DFT results

DFT (PBEsol) gives Au2CoSn (P4/mmm, No. 123) a volume per atom of 17.1 Å³/atom.

r2SCAN meta-GGA gives Pd7CuP2 (I4/mmm, No. 139) a volume per atom of 14.8 Å³/atom.

rev-vdW-DF2 gives SrAlGaPo4 (I222, No. 23) a volume per atom of 36.2 Å³/atom.

HSE06+SOC predicts that Nb2PdS6 (C2/m, No. 12) has a σ/τ (no doping, third principal direction, T = 300 K) of 0.20 ×10¹⁸ per Ω m s, a σ/τ (no doping, third principal direction, T = 600 K) of 0.37 ×10¹⁸ per Ω m s and a σ/τ (no doping, third principal direction, T = 900 K) of 0.53 ×10¹⁸ per Ω m s.

r2SCAN meta-GGA gives SrAg11Zn (C2/m, No. 12) a hyperbolic spectral bandwidth Δ(ħω) of 0.00 eV and an interband ε2 averaged over 800–2500 nm of 42.

HSE06 hybrid DFT gives RbCdSbBr3Cl3 (P1, No. 1) (-1.6% strain applied along the [100] axis) a calculated direct band gap of 3.971 eV.

r2SCAN+rVV10 predicts that Ca2HgBr6 (C2/m) has a Ca-site Vzz of 0.57 ×10²¹ V/m², a η of the EFG at Ca of 0.18, an absolute value of eQV_zz/h at the calcium nucleus of 0.560 MHz and a highest ν_NQR(Ca) of 0.120 MHz.

r2SCAN+rVV10 predicts that Tl3BiSe4 (R-3m) has a Re(ε) at 633 nm of 20 and an optical dielectric constant (imaginary part, 633 nm) of 12.

r2SCAN meta-GGA gives AgHfVO5 (C2/c, No. 15) a volume per atom of 14.2 Å³/atom.

DFT (PBEsol) gives V2NiCu (P4/mmm, No. 123) a ΔHf of -0.05 eV/atom.

r2SCAN meta-GGA predicts that ScRh6Al5 (Cmmm, No. 65) has a scandium 3d occupation number per atom of 1.8, an occupied Sc 3d band centre relative to EF of -3.49 eV, a rhodium 4d occupation number per atom of 8.5, an occupied Rh 4d band centre relative to EF of -3.44 eV, an aluminum 3p occupation number per atom of 2.1 and an occupied Al 3p band centre relative to EF of -4.51 eV.

r2SCAN meta-GGA gives Mg8PtSn2 (Immm, No. 71) a rigidity modulus of 23.0 GPa, a Young's modulus of 59.7 GPa, a Poisson's ratio ν of 0.30, a crystal density of 4.42 g/cc, a bulk modulus B of 49.7 GPa and a Ranganathan–Ostoja-Starzewski anisotropy index of 0.76.